CaF2 [P42/mnm, no. 136] | HSE06 | cell volume: 96.24 Å³ | number of atoms in the cell: 6
TiPt2Se4Te2 [C2/m, no. 12] | PBEsol | cell volume: 427.3 Å³ | number of formula units Z: 2
Hf7MoO16 [P1, no. 1] | r²SCAN | cell volume (24 atoms): 264.7 Å³
Zr3Ir2Si4 [C2/m] | r2SCAN-L | cell volume (Z = 2): 297.9 Å³
TiNi2Al [P4/mmm, no. 123] | PBEsol | cell volume (Z = 1): 50.29 Å³
Sc3InAl2N6 [Cm] | SevenNet-l3i5 (machine-learned potential) | cell volume: 259.4 Å³ | number of formula units Z: 2
Cs2MgH4 [I4/mmm, no. 139] | PBEsol | cell volume: 262.1 Å³ | number of formula units Z: 2
Ba2GeO2S2 [P21/m, no. 11] | MACE-MPA-0 (machine-learned potential) | cell volume (Z = 2): 328.4 Å³
Ga12Te9Se2S [P31m] | PET-MAD-S 1.6+D3(BJ) (machine-learned potential) | cell volume: 683.9 Å³ | number of formula units Z: 1
Ca2La2Ru [P4/mmm] | r²SCAN | cell volume: 178.4 Å³ | number of formula units Z: 1 | volume per atom: 35.67 Å³
CuAlTe2 [R-3m, no. 166] | PBEsol | cell volume (hexagonal axes): 260.8 Å³ | number of atoms in the cell: 12
Ti2MoN3 [P-3m1, no. 164] | MACE-MPA-0 (machine-learned potential) | cell volume (Z = 1): 58.75 Å³
TiNiP [Pnma, no. 62] | r²SCAN | cell volume (Z = 4): 147.7 Å³ | volume per atom: 12.31 Å³
zinc-blende SnGe | MACE-MPA-0 (machine-learned potential) | cell volume: 227.8 Å³ | number of formula units Z: 4 | volume per atom: 28.48 Å³
NbTi3Si2Ge2 [Pmm2, no. 25] | PBEsol | cell volume (Z = 1): 123.2 Å³
RhIn2 [Fm-3m, no. 225] | BEEF-vdW | cell volume (12 atoms): 267.4 Å³
Ca2AgGa5 [Cmcm, no. 63] | PBEsol | cell volume (32 atoms): 643.4 Å³ | volume per atom: 20.11 Å³
Cs2AgCl7 [I4/mmm, no. 139] | LDA | cell volume: 542.0 Å³ | number of formula units Z: 2
YCuMnGe2 [I-4m2, no. 119] | LDA | cell volume (Z = 2): 160.6 Å³
RuNbO4 [Cmmm, no. 65] | MACE-MPA-0 (machine-learned potential) | cell volume: 140.0 Å³ | number of atoms in the cell: 12 | volume per atom: 11.66 Å³
AlCrVO7 [P-1, no. 2] | r²SCAN | cell volume: 254.4 Å³ | number of formula units Z: 2 | volume per atom: 12.72 Å³
Pa2SiSe [R-3m, no. 166] | r²SCAN | cell volume (hexagonal axes): 287.3 Å³ | number of formula units Z: 3
TaW [Cmmm] | PBE | cell volume (Z = 2): 67.95 Å³
Ta3Co2Ni4Zn3 [P-3m1, no. 164] | r²SCAN | cell volume (12 atoms): 154.7 Å³